| compound | space group | case | method | Seebeck coefficient calculated with AMSET at 900 K and an electron concentration of 10¹⁹ cm⁻³ [uV/K] | peak n-type thermoelectric power factor S²σ at 900 K from AMSET [μW/(cm K²)] | AMSET power factor at 900 K and optimal electron doping along the most favourable axis [μW/(cm K²)] | AMSET peak σS² along the most favourable axis divided by σS² along the least favourable axis at equal n-type doping and 900 K | ZT at optimal n-type doping (T = 900 K, assumed κ_L) |
|---|---|---|---|---|---|---|---|---|
| MgZnTeSe | Pca2_1, no. 29 | temperature: 900, bands: hse06, carriers: electrons, doping: 19 | AMSET without the carriers' screening of phonons (r²SCAN's bands fitted to HSE06's, with spin-orbit coupling) | -217 | 4.9 | 5.2 | 1.1 | 0.34 |